First-principles data

When CaGa₂Se₂Te₂ [No. 66] is calculated with HISS, the volume of the unit cell (28 atoms) is 802.9 Å³. We ran PBE on CdZnO₂ [No. 156] and found that its unit-cell volume is 58.21 Å³ and its number of formula units Z is 1. When BiMn₅Ni₂O₁₂ [No. 8] is calculated with PBE+U, the conventional cell volume is 420.4 Å³ and the number of atoms in the cell is 40. We ran PBEsol on Cd₂Mg₃Se₅ [No. 119] and found that its cell volume is 539.4 Å³, its number of atoms in the cell is 20 and its volume per atom is 26.97 Å³. We ran r²SCAN+rVV10 on Cs2SrCaBr6 [I4/m] and found that its conventional cell volume (20 atoms) is 757.8 Å³. We ran r2SCAN on MnNiAl2 [P4/mmm] and found that its volume of the conventional unit cell (4 atoms) is 50.76 Å³ and its volume per atom is 12.69 Å³. When Mn₂Fe [No. 15] is calculated with HSE06, the unit cell volume is 119.9 Å³, the number of formula units Z is 4 and the volume per atom is 9.994 Å³. When LuBrI2 [P21/m] is calculated with rev-vdW-DF2, the unit cell volume (8 atoms) is 294.5 Å³. We ran r2SCAN on Hf₃Fe₂In [No. 123] and found that its cell volume is 107.3 Å³ and its number of atoms in the cell is 6. When Li₂NbTaSe₆ [No. 148] is calculated with PET-OMAD-S (machine-learned potential), the unit cell volume (hexagonal axes, 30 atoms) is 622.8 Å³ and the volume per atom is 20.76 Å³. We ran PBEsol on V₆C₃O [No. 146] and found that its unit cell volume (hexagonal axes) is 298.1 Å³ and its number of atoms in the cell is 30. When ZnInAsS [R3m] is calculated with WC, the unit cell volume (hexagonal axes, 12 atoms) is 293.2 Å³.